First-principles data

Experimentally, C (Fd-3m) has a zone-centre LO phonon of 1330 cm⁻¹ (diamond). We ran r2SCAN+D4 on C (Fd-3m) and found that its highest Γ phonon frequency (with NAC) is 1330 1/cm.

When 1T-ZrSe2 (P-3m1) is calculated with DFT (LDA) (remark: the same as without the splitting, since it is a metal in LDA), the highest Γ phonon frequency (with NAC) is 251 1/cm.

Experimentally, CaS (Fm-3m) has a zone-centre LO phonon of 342 cm⁻¹. We ran r2SCAN+D4 on B1 calcium sulfide and found that its highest Γ phonon frequency (with NAC) is 354 1/cm and its Γ-point LO phonon wavenumber is 354 1/cm.

As measured, EuS (Fm-3m) has a zone-centre LO phonon of 33 meV (approximate value). When rock-salt EuS (Fm-3m) is calculated with r2SCAN+D3 (remark: the same as without the splitting, since it is a metal in r²SCAN+D3), the highest Γ phonon frequency (with NAC) is 205 1/cm.